First-principles data

Compound	Space group	System	Theory	Result
trigonal AuAlBa₂	P3m1	on the lattice of Ba2MgAu	SG4	resistivity times mean free path, ρλ (in the basal plane) 22.78 10⁻¹⁶ Ω m²; resistivity times mean free path, ρλ (along c) 31.16 10⁻¹⁶ Ω m²
SrCuSn3	I4mm	-	GGA-PBEsol	resistivity times mean free path, ρλ (in the basal plane) 14.04 10⁻¹⁶ Ω m²; resistivity times mean free path, ρλ (along c) 56.13 10⁻¹⁶ Ω m²; Poisson's ratio (Hill average) 0.351; longitudinal speed of sound in a polycrystal 3.499 km/s; transverse speed of sound in a polycrystal 1.675 km/s; elastic Debye temperature 191.2 K
tetragonal RhZrHf₂	P4/mmm	-	GGA-PBEsol	resistivity times mean free path, ρλ (in the basal plane) 10.45 10⁻¹⁶ Ω m²; resistivity times mean free path, ρλ (along c) 11.50 10⁻¹⁶ Ω m²; Poisson's ratio (Hill average) 0.325; longitudinal speed of sound in a polycrystal 4.165 km/s; transverse speed of sound in a polycrystal 2.123 km/s; elastic Debye temperature 264.7 K
fcc gold	-	-0.75% uniaxial strain along [111]	GGA-PBEsol	resistivity times mean free path, ρλ (in the basal plane) 8.290 10⁻¹⁶ Ω m²; resistivity times mean free path, ρλ (along c) 8.389 10⁻¹⁶ Ω m²; energy relative to the unstrained cell 0.079 meV/atom; uniaxial stress, positive in tension -0.431 GPa
hexagonal PtPdGe	P6₃mc	-	GGA-PBEsol	resistivity times mean free path, ρλ (in the basal plane) 10.67 10⁻¹⁶ Ω m²; resistivity times mean free path, ρλ (along c) 11.53 10⁻¹⁶ Ω m²; Poisson's ratio (Hill average) 0.356; longitudinal speed of sound in a polycrystal 4.309 km/s; transverse speed of sound in a polycrystal 2.039 km/s; elastic Debye temperature 273.2 K